DFT results

B2PAs (space group I-42d), uniaxial ε_[110] = -4.5%, ε⊥ = 0
functional: DFT (PBEsol)
energy relative to the unstrained cell: 31.20 meV/atom
uniaxial stress, positive in tension: -18.57 GPa

Ta4SeS11 (space group Pm), -2% biaxial strain in the (010) plane
functional: rev-vdW-DF2
energy relative to the unstrained cell: 6.905 meV/atom
mean in-plane stress, positive in tension: -3.019 GPa

Li2O (space group P4_2/mnm), uniaxial ε_[100] = +1.5%, ε⊥ = 0
functional: PBEsol+D3(BJ)
energy relative to the unstrained cell: 0.318 meV/atom
uniaxial stress, positive in tension: 1.236 GPa

MnCo7 (space group Fm-3m), +2% biaxial strain in the (001) plane
functional: DFT (PBEsol)
remark: doubtful
energy relative to the unstrained cell: 6.809 meV/atom